Task: estimate the r2SCAN with HSE06 band edges result for B<sub>i</sub> in β-boron oxide (Cmc2<sub>1</sub>) (remark: further charges may be stable).
Answer: number of unpaired spins in charge state +3 0.00, number of unpaired spins in charge state +2 1, number of unpaired spins in charge state -1 0.00 and number of unpaired spins in charge state -3 0.00

Task: estimate the r2SCAN with HSE06 band edges result for F<sub>i</sub> in α-potassium bifluoride (I4/mcm).
Answer: number of unpaired spins in charge state +1 0.00, number of unpaired spins in charge state 0 1 and number of unpaired spins in charge state -1 0.00